Computed values

Within r2SCAN with spin–orbit coupling, Ca3LaP2N (space group Immm) (remark: The undoped crystal's own electrons and holes change the coefficient by 10 μV/K or more up to 10¹⁸ per cm³ at 900 K, and the second set's often at heavier doping and lower temperature too. Those values hang on the gap, and on giving electrons and holes the same relaxation time. r2SCAN usually makes a gap too narrow. HSE06 gives these bands a gap of 1.41 eV) is found to have an intrinsic thermopower at 600 K of -89 μV K⁻¹ and an intrinsic thermopower at 900 K of -32 μV K⁻¹.
niobium iridium sulfide (NbIrS4) (space group Pmn2_1) was studied in r2SCAN with spin–orbit coupling (remark: The undoped crystal's own electrons and holes change the coefficient by 10 μV/K or more up to 10¹⁸ per cm³ at 300 K, up to 10²⁰ at 600 K and up to 10²⁰ at 900 K, and the second set's often at heavier doping and lower temperature too. Those values, of which some even have their sign reversed, hang on the gap, and on giving electrons and holes the same relaxation time. r2SCAN usually makes a gap too narrow. HSE06 gives these bands a gap of 0.85 eV), where its intrinsic Seebeck coefficient along the c axis at 300 K equals 403 μV K⁻¹, its intrinsic Seebeck coefficient along the c axis at 600 K equals 320 μV K⁻¹ and its intrinsic Seebeck coefficient along the c axis at 900 K equals 234 μV K⁻¹.
silver bismuth indium sulfide (AgBi2InS5) (space group Cmc2_1) was studied in HSE06 with spin–orbit coupling, where its thermopower S (undoped, a direction, 900 K) equals -180 μV K⁻¹, its intrinsic Seebeck coefficient along the b axis at 900 K equals -359 μV K⁻¹ and its intrinsic Seebeck coefficient along the c axis at 900 K equals -589 μV K⁻¹.
scandium selenide (ScSe2) (space group C2/m) was studied in r2SCAN with spin–orbit coupling (remark: The undoped crystal's own electrons and holes change the coefficient by 10 μV/K or more up to 10¹⁹ per cm³ at 600 K and up to 10¹⁹ at 900 K, and the second set's often at heavier doping and lower temperature too. Those values hang on the gap, and on giving electrons and holes the same relaxation time. r2SCAN usually makes a gap too narrow. HSE06 gives these bands a gap of 0.87 eV), where its intrinsic thermopower at 300 K equals 50 μV K⁻¹, its intrinsic thermopower at 600 K equals 20 μV K⁻¹ and its intrinsic thermopower at 900 K equals -2 μV K⁻¹.
Within r2SCAN with spin–orbit coupling, calcium gallium arsenide (Ca5Ga2As6) (space group Pbam) (remark: The undoped crystal's own electrons and holes change the coefficient by 10 μV/K or more up to 10¹⁹ per cm³ at 600 K and up to 10²⁰ at 900 K, and the second set's often at heavier doping and lower temperature too. Those values, of which some even have their sign reversed, hang on the gap, and on giving electrons and holes the same relaxation time. r2SCAN usually makes a gap too narrow. HSE06 gives these bands a gap of 0.69 eV) is found to have an intrinsic Seebeck coefficient along the c axis at 600 K of 49 μV K⁻¹ and an intrinsic Seebeck coefficient along the c axis at 900 K of 49 μV K⁻¹.
erbium molybdenum carbide (Er2Mo2C3) (space group C2/m) was studied in r2SCAN with spin–orbit coupling (remark: The undoped crystal's own electrons and holes change the coefficient by 10 μV/K or more up to 10²¹ per cm³ at 300 K, up to 10²¹ at 600 K and up to 10²¹ at 900 K, and the second set's often at heavier doping and lower temperature too. Those values, of which some even have their sign reversed, hang on the overlap, and on giving electrons and holes the same relaxation time. r2SCAN can close a real gap), where its thermoelectric power of the undoped crystal along its least conducting principal axis at 300 K equals -25 μV K⁻¹, its thermoelectric power of the undoped crystal along its least conducting principal axis at 600 K equals -37 μV K⁻¹ and its thermoelectric power of the undoped crystal along its least conducting principal axis at 900 K equals -39 μV K⁻¹.
CoGa3 (space group P42/mnm) was studied in r2SCAN with spin–orbit coupling (remark: The undoped crystal's own electrons and holes change the coefficient by 10 μV/K or more up to 10²¹ per cm³ at 300 K, up to 10²¹ at 600 K and up to 10²¹ at 900 K, and the second set's often at heavier doping and lower temperature too. Those values, of which some even have their sign reversed, hang on the overlap, and on giving electrons and holes the same relaxation time), where its thermopower S (undoped, a direction, 300 K) equals -13 μV K⁻¹, its thermopower S (undoped, a direction, 600 K) equals -28 μV K⁻¹, its thermopower S (undoped, a direction, 900 K) equals -42 μV K⁻¹, its intrinsic Seebeck coefficient along the c axis at 300 K equals 8 μV K⁻¹, its intrinsic Seebeck coefficient along the c axis at 600 K equals 6 μV K⁻¹ and its intrinsic Seebeck coefficient along the c axis at 900 K equals -11 μV K⁻¹.
Within r2SCAN with spin–orbit coupling, strontium copper zirconium sulfide (Sr2Cu2ZrS5) (space group C2/m) (remark: The undoped crystal's own electrons and holes change the coefficient by 10 μV/K or more up to 10¹⁸ per cm³ at 300 K, up to 10¹⁹ at 600 K and up to 10²⁰ at 900 K, and the second set's often at heavier doping and lower temperature too. Those values, of which some even have their sign reversed, hang on the gap, and on giving electrons and holes the same relaxation time. r2SCAN usually makes a gap too narrow. HSE06 gives these bands a gap of 0.91 eV) is found to have an intrinsic thermopower at 300 K of -129 μV K⁻¹, an intrinsic thermopower at 600 K of -84 μV K⁻¹ and an intrinsic thermopower at 900 K of -60 μV K⁻¹.